Computed values

Calculations on In₄SnSe₂S₆ [R3m] with r²SCAN+rVV10 yield a unit-cell volume (hexagonal axes) of 946.1 Å³ and a number of formula units Z of 3.
Calculations on Ca₄CdO₅ [I4/m] with r²SCAN yield a unit-cell volume (20 atoms) of 271.8 Å³ and a volume per atom of 13.59 Å³.
Calculations on AgGaSTe [Cc] with HSE06 yield a unit cell volume of 415.9 Å³, a number of formula units Z of 4 and a volume per atom of 25.99 Å³.
With r²SCANh, we obtain for KNa₁₁Rh₆F₃₆ [P3] a unit-cell volume of 701.5 Å³, a number of formula units Z of 1 and a volume per atom of 12.99 Å³.
Calculations on hexagonal nickel antimonide with MS2 yield a cell volume (4 atoms) of 66.58 Å³.
With PBEsol, we obtain for niobium mononitride [I4₁md] a volume of the conventional unit cell (8 atoms) of 86.76 Å³.
With TM, we obtain for AuIn₂SbTe₂ [I4̄m2] a cell volume (Z = 2) of 399.1 Å³ and a volume per atom of 33.26 Å³.
With HSE06, we obtain for YAg₂Si₂ [I4/mmm] a volume of the unit cell of 184.1 Å³ and a number of formula units Z of 2.
With rev-vdW-DF2, we obtain for InGaSe₂ [P6̄m2] a unit cell volume of 219.6 Å³, a number of formula units Z of 2 and a volume per atom of 27.45 Å³.
With PET-MAD-S 1.6 (machine-learned potential), we obtain for ordered AlSb₀.₄P₀.₂As₀.₄ [Cm] a unit cell volume (40 atoms) of 995.2 Å³.
Calculations on Nd₂Ru₃Fe₃Si₄ [P2/m] with PBEsol yield a cell volume V of 178.6 Å³ and a number of formula units Z of 1.
Calculations on GeTe2 [I-42d] with PBEsol yield a unit cell volume (Z = 4) of 376.9 Å³.
With r²SCAN, we obtain for SrNi₂Sb₂ [P4/nmm] a cell volume (Z = 2) of 206.5 Å³.
With r²SCAN, we obtain for KBa₃ZnTa₃N₈ [P2₁/c] a unit-cell volume (64 atoms) of 1157 Å³.
Calculations on SrCu₂O₃ [I4₁/amd] with r²SCAN+rVV10 yield a unit cell volume of 328.8 Å³, a number of formula units Z of 4 and a volume per atom of 13.70 Å³.
With r²SCAN+rVV10, we obtain for ZrAu3 [Pmmn] a conventional cell volume of 144.1 Å³ and a number of formula units Z of 2.
With r²SCAN, we obtain for FeSi-type OsSi [P213] a unit cell volume (Z = 4) of 108.2 Å³.
With r²SCAN+D3(BJ), we obtain for InGaTeS₂ [Cmc2₁] a unit cell volume of 509.0 Å³ and a number of atoms in the cell of 20.
Calculations on KBr3 [Pnnm] with r²SCAN+rVV10 yield a volume of the unit cell (8 atoms) of 289.8 Å³.
Calculations on Sr₂Cr₃O₃S₂ [Pbam] with PET-OMat-S (machine-learned potential) yield a unit cell volume (20 atoms) of 326.8 Å³.
With PBE, we obtain for CuPdNiGa [F4̄3m] a volume of the conventional unit cell of 209.7 Å³ and a number of formula units Z of 4.
With r²SCAN+rVV10, we obtain for Li2CdGeO4 [Pmn21] a conventional cell volume of 183.0 Å³ and a number of atoms in the cell of 16.
Calculations on Sn2C [Imma] with PET-OMAD-S (machine-learned potential) yield a conventional cell volume (Z = 4) of 243.6 Å³.
With r²SCAN, we obtain for Ra₂Pd₂AuTl [Cm] a cell volume of 347.9 Å³ and a number of atoms in the cell of 12.
With r²SCAN, we obtain for K₃LaSb₂ [I4̄2d] a unit cell volume (Z = 4) of 1038 Å³ and a volume per atom of 43.23 Å³.
With PBE, we obtain for NaCl-type tin arsenide a unit cell volume of 199.3 Å³, a number of atoms in the cell of 8 and a volume per atom of 24.92 Å³.
With PET-OMat-S (machine-learned potential), we obtain for wurtzite MgSe [P63mc] a unit cell volume of 107.8 Å³, a number of formula units Z of 2 and a volume per atom of 26.95 Å³.
Calculations on rubidium manganese trichloride [Pm3̄m] with r²SCAN+U+rVV10 yield a unit cell volume (Z = 1) of 127.7 Å³.
With PBEsol, we obtain for zinc-blende cadmium(II) sulfide a conventional cell volume of 198.4 Å³ and a number of atoms in the cell of 8.
Calculations on Cd5ZnS4Se2 [Pmm2] with PBEsol yield a unit-cell volume of 297.4 Å³, a number of formula units Z of 1 and a volume per atom of 24.79 Å³.
With MACE-MPA-0 (machine-learned potential), we obtain for NbCr₂Si₆ [C222] a unit-cell volume of 233.1 Å³ and a number of atoms in the cell of 18.
With PBE, we obtain for ordered Hf₀.₅Ti₀.₅S₂ [Pc] a volume of the conventional unit cell of 231.4 Å³ and a number of atoms in the cell of 12.